Simulation summary

We ran r²SCAN on Cs$_2$K$_4$Mn$_2$O$_5$ [P4$_2$/mnm, #136] and found that its magnetic moment per formula unit is 0.00 μB. When AsTeSe [P2$_1$/c, #14] is calculated with HSE06+D3, the magnetic moment per formula unit is 0.00 μB. We ran r²SCAN+U on Cu$_2$Be$_4$SiO$_8$ [P4$_2$/mcm, #132] and found that its magnetic moment per formula unit is 0.00 μB. We ran r²SCAN on Ru2CoSi [F-43m] (remark: another spin order may be lower) and found that its magnetic moment per formula unit is 4.24 μB. When BaSr$_2$Fe$_2$SnO$_9$ [P$\bar{3}$m1, #164] is calculated with rMS-RPBEl (remark: another spin order may be lower), the magnetic moment per formula unit is 8.00 μB. When In$_4$SeS$_3$ [P6$_3$/mmc, #194] is calculated with r²SCAN+rVV10, the magnetic moment per formula unit is 0.00 μB. We ran r²SCAN on Sr$_4$La$_2$Co$_2$TiO$_{11}$ [Immm, #71] and found that its magnetic moment per formula unit is 0.00 μB. When Ca16BiSi7O31F [P1] is calculated with PBE0, the magnetic moment per formula unit is 0.00 μB. When NiRh$_2$Bi$_6$ [P2$_1$/c, #14] is calculated with r²SCAN, the magnetic moment per formula unit is 0.00 μB. When VCrFeSi [F$\bar{4}$3m, #216] is calculated with r²SCAN+SOC (remark: doubtful), the magnetic moment per formula unit is 1.00 μB. When CaHo$_3$Ni$_4$B$_{16}$ [I4mm, #107] is calculated with PBEsol (remark: 4f moments left out), the magnetic moment per formula unit is 0.00 μB. When RuBr$_3$ [C2/m, #12] is calculated with PBE0 (remark: another spin order may be lower), the magnetic moment per formula unit is 1.0 μB.